DFT results

Q: What does r2SCAN with HSE06's shift give for amorphous SiBC:H (16 at.% Si, 48 at.% B, 18 at.% C and 18 at.% H, 1.914 g/cm3) (remark: a learned potential made the glass; this method failed a lab check: refractive index)?
A: The index of refraction at 633 nm is 2.933.

Task: estimate the r²SCAN result for Ba4GaCN5 [P21/c].
Answer: average Ba Bader charge 1.41 e, average Ga Bader charge 1.19 e, average C Bader charge 1.60 e and average N Bader charge -1.69 e

Q: What does r²SCAN give for BaAu2Zn [Pnma]?
A: The DOS at E_F is 0.43 per eV per atom.

Q: What does r2SCAN with HSE06 band edges give for N_{i} in cation-ordered wurtzite WZn3N4 (reservoirs: phases into which the host would decompose) (remark: further charges may be stable)?
A: The formation energy for E_F in the middle of the band gap is 3.94 eV.

Q: What does r²SCAN give for Fe4Pd5B [P1]?
A: The mass density is 9.59 g/cm³, the formation energy with respect to competing phases is 145 meV per atom, the atomisation energy per atom is 4.57 eV atom⁻¹ and the density of states at the Fermi level is 0.58 per eV per atom.

Q: What does r2SCAN+rVV10 give for P63/mmc Hf3Al3C5(0001) on P63mc Ru7B3(10-10)?
A: The separation work is 4.05 J m-2, the closest atomic contact across the interface is 2.28 Å and the contact potential difference is -1.65 eV.

Task: estimate the r²SCAN result for Sc2MgZn2 [P4/mbm].
Answer: ε_1 at 633 nm -4.4 and ε_2 at 633 nm 19

Q: What does r²SCAN give for Zn5Sm [P6/mmm]?
A: The ρλ product along the least favorable axis is 16.8 ×10⁻¹⁶ Ω m².

Task: estimate the r²SCAN result for InZnCa6 [I4/mmm].
Answer: wavelength of the reflectance dip 420 nm and minimum reflectance of the dip 40 %

Q: What does r²SCAN give for Cu5Mn [Cmmm]?
A: The absorption cross section per particle volume (C_abs/V) for a small sphere immersed in water, 400 to 700 nm is 19 μm²/μm³ and the absorption cross section per particle volume (C_abs/V) for a small sphere immersed in water, 700 to 1350 nm is 4.5 μm²/μm³.

Task: estimate the r2SCAN+rVV10 result for YAg2KCl6 [R3].
Answer: occupied Cl 3p band center relative to the valence band maximum -2.89 eV

Q: What does r2SCAN with spin–orbit coupling give for conduction-band electrons in Cs6OCl4 [R-3c]?
A: The thermopower at 900 K for a doping level of 1e+18 cm⁻³ is -527 μV/K, the thermopower at 900 K for a doping level of 1e+19 cm⁻³ is -331 μV/K and the thermopower at 900 K for a doping level of 1e+20 cm⁻³ is -149 μV/K.

Task: estimate the HSE06 result for C17H15ClO3S [P-1].
Answer: calculated min. direct gap 4.25 eV and calculated E_g^SOC 4.22 eV

Task: estimate the r²SCAN result for RhPtSrO6 [P312].
Answer: EFG V_zz (Sr) -4.40 ×10²¹ V/m², electric field gradient asymmetry η at the strontium nucleus 0.00, magnitude of C_Q(Sr) 32.4 MHz, highest pure quadrupole resonance frequency of strontium 5.40 MHz, EFG V_zz (Rh) 3.51 ×10²¹ V/m² and electric field gradient asymmetry η at the rhodium nucleus 0.00

Task: estimate the HSE06 result for Ni2PdCoN [P4/mmm] (remark: without LO-TO splitting).
Answer: highest-frequency Γ mode without LO–TO splitting 640 cm-1

Q: What does r2SCAN+U and HSE06 give for CrDyO4 [I4122]?
A: The maximum thickness-shear electromechanical coupling coefficient k² is 0.1 %, the maximum e_31,f is 0.15 C/m2 and the energy harvesting figure of merit in the optimum orientation is 0.26 GPa.